Formula  Space group  System  Functional  Share of κ_lat due to interband phonon tunnelling at 300 K (r2SCAN, Boltzmann equation, mass substitution on one element) [%]  Four-phonon contribution to the total scattering rate of heat-carrying phonons at 300 K with one element's mass modified (BTE, r2SCAN) [%]  Phonon mean free path at 50% cumulative lattice thermal conductivity at 300 K (BTE, r2SCAN, one element's mass changed) [nm]  κL along a at 300 K (BTE, r2SCAN, one element's mass modified) [W/m-K]  Phonon thermal conductivity along the b axis at T = 300 K from r²SCAN Boltzmann transport calculations with the mass of one atomic species modified [W/m-K]  Lattice thermal conductivity along the c axis at 300 K (BTE, r2SCAN, one element's mass modified) [W/m-K]
AlTcSi  P4/nmm, No. 129  temperature: 300, grain: 20, mass of: Tc, mass: 55.0  Boltzmann equation in r2SCAN, with Tc's mass set to 55  0.00  9.0  36.1  46.43  46.43  28.03